Calculations on α-cadmium orthotellurate with HSE06 yield a ΔEf of -1.12 eV atom⁻¹.